Task: estimate the DFT (PBEsol) result for zinc-blende GaSb [F-43m] (+3% biaxial strain in the (110) plane, other dimensions held).
Answer: strain energy 18.64 meV/atom and average in-plane normal stress (+ tensile, − compressive) 3.285 GPa

Task: estimate the PET-OMat-S (machine-learned potential) result for Ag5PdAl9 [R3, no. 146] (+1.2% biaxial strain in the (10-10) plane).
Answer: strain energy 1.955 meV/atom and average in-plane normal stress (+ tensile, − compressive) 1.468 GPa

Task: estimate the r2SCAN+rVV10 result for 2H delafossite YCuO2 (+1% biaxial strain in the (0001) plane).
Answer: strain energy 1.877 meV/atom and average in-plane normal stress (+ tensile, − compressive) 1.958 GPa

Q: What does SOGGA give for Cd2Hg4STe5 [P3m1, no. 156] (+1.5% uniaxial strain along [1-100], other dimensions held)?
A: The strain energy is 1.273 meV/atom and the uniaxial normal stress (compression negative) is 0.938 GPa.

Task: estimate the DFT (PBEsol) result for chalcopyrite zinc tin arsenide (+1.6% uniaxial strain along [110]).
Answer: strain energy 1.588 meV/atom and uniaxial normal stress (compression negative) 1.322 GPa

Task: estimate the DFT (r2SCAN) result for CdP2 (cadmium diphosphide) [Pna21, no. 33] (-1.2% biaxial strain in the (001) plane).
Answer: strain energy 2.171 meV/atom and average in-plane normal stress (+ tensile, − compressive) -1.254 GPa

Q: What does WC give for rock-salt yttrium nitride (-1.5% biaxial strain in the (111) plane, other dimensions held)?
A: The strain energy is 9.060 meV/atom and the average in-plane normal stress (+ tensile, − compressive) is -6.843 GPa.

Task: estimate the EAM (force field) result for Ni3CuAl6 [P3m1] (+0.75% shear strain between [1-100] and [0001]).
Answer: strain energy 0.051 meV/atom and shear stress τ 0.141 GPa